DFT results

crystal & space group & method & result \\
\hline
InAl3N4 & Pm & PET-OMAD-S (machine-learned potential) & unit-cell volume (8 atoms) 93.01 Å³; volume per atom 11.63 Å³ \\
rhombohedral InSbSe$_{3}$ & R3m & PET-OMAD-S+D3(BJ) (machine-learned potential) & unit-cell volume (hexagonal axes, 15 atoms) 361.2 Å³ \\
monoclinic NiTeO$_{4}$ & P2$_{1}$/c & r²SCAN+U+rVV10 & unit-cell volume (Z = 2) 130.8 Å³ \\
cubic ScZnNiIn & F$\bar{4}$3m & TPSS & unit-cell volume (16 atoms) 257.3 Å³ \\
TiFe2Si & Fm-3m & HSEsol & unit-cell volume 173.8 Å³; number of formula units Z 4; volume per atom 10.86 Å³ \\
Sc3GaN & P63/mmc & r²SCAN & unit-cell volume (10 atoms) 171.9 Å³ \\
Sc2Al3Ge2 & C2/m & LDA & unit-cell volume (14 atoms) 234.1 Å³ \\
rhombohedral BaLaFe$_{7}$ & R$\bar{3}$m & r²SCAN & unit-cell volume (hexagonal axes) 927.2 Å³; number of atoms in the cell 54 \\
BaTlSCl & R3m & rVV10 & unit-cell volume (hexagonal axes, 12 atoms) 406.0 Å³ \\
HfS & F-43m & MS1 & unit-cell volume 180.3 Å³; number of atoms in the cell 8 \\
orthorhombic Mg$_{8}$Au$_{2}$In & Imm2 & r²SCAN & unit-cell volume (22 atoms) 452.5 Å³; volume per atom 20.57 Å³ \\
orthorhombic Nd$_{2}$Te$_{3}$ & Pnma & PBE & unit-cell volume 659.6 Å³; number of atoms in the cell 20 \\